Cd4ZnTe5 (No. 44) | PET-MAD-S 1.6 (machine-learned potential) | volume of the unit cell: 675.1 Å³ | number of formula units Z: 2
NaCu2Si2 (I4/mmm) | DFT-r2SCAN | cell volume: 157.2 Å³ | number of atoms in the cell: 10